r2SCAN predicts that NdS2 in P4/nmm, tetragonal has a conventional cell volume of 130.0 Å³, a number of formula units Z of 2 and a volume per atom of 21.66 Å³.
MACE-MPA-0 (machine-learned potential) predicts that TiNbPt6 in P4/mmm has a unit cell volume of 125.2 Å³ and a number of atoms in the cell of 8.
MACE-MPA-0+D3(BJ) (machine-learned potential) gives InGaSSe in P3m1 a unit-cell volume of 207.3 Å³ and a number of formula units Z of 2.
r2SCAN gives Sr3LaWN5 in P1, triclinic a unit cell volume of 168.2 Å³ and a number of formula units Z of 1.
GFN1-xTB (tight binding) gives TaW2MoS8 in P-6m2, hexagonal a unit cell volume (12 atoms) of 205.6 Å³.
PET-OMat-S (machine-learned potential) predicts that lonsdaleite Ge has a unit cell volume of 95.85 Å³, a number of atoms in the cell of 4 and a volume per atom of 23.96 Å³.
r2SCAN gives Sc2ZrNiCu2Ga3 in Amm2, orthorhombic a unit cell volume of 286.2 Å³ and a number of formula units Z of 2.
HSE06 gives Ga7N3Sb2As2 in P1, triclinic a conventional cell volume (14 atoms) of 255.5 Å³.
r2SCAN predicts that InGaN2 in Pmc21, orthorhombic has a unit cell volume of 107.2 Å³ and a number of atoms in the cell of 8.
PBE gives Fe2AlGaF10 in C2/m a unit-cell volume of 356.8 Å³, a number of formula units Z of 2 and a volume per atom of 12.74 Å³.
PBE+D4 predicts that anti-K2NiF4-type Ca4Sb2O has a cell volume V (14 atoms) of 356.5 Å³.
HSE06 predicts that Ga4TaNb3O16 in C2, monoclinic has a cell volume (48 atoms) of 507.9 Å³.
PBEsol predicts that Nb2WMo in C2/m, monoclinic has a unit-cell volume (8 atoms) of 130.8 Å³ and a volume per atom of 16.36 Å³.
PET-OMAD-S (machine-learned potential) gives Nb3C2N in P6322, hexagonal a unit cell volume of 129.1 Å³, a number of formula units Z of 2 and a volume per atom of 10.75 Å³.
r2SCAN gives Y3Rh2Cu in P4/mmm, tetragonal a volume of the conventional unit cell of 121.6 Å³ and a number of formula units Z of 1.
r2SCAN predicts that RbPt2S3 in R-3m has a unit cell volume (hexagonal axes, 36 atoms) of 880.9 Å³.